{"formula": "RuMoN2", "sg": "R-3m", "xc": "DFT (PBEsol)", "volume [Å³/atom]": 9.6}
{"formula": "CrV(PO4)2F2", "sg": "P-1", "xc": "r²SCAN+U", "field gradient Vzz (Cr) [×10²¹ V/m²]": 6.46, "field gradient's asymmetry (Cr)": 0.14, "quadrupole coupling size (Cr) [MHz]": 23.4, "highest NQR line (Cr) [MHz]": 11.8, "field gradient Vzz (V) [×10²¹ V/m²]": 8.16, "field gradient's asymmetry (V)": 0.19}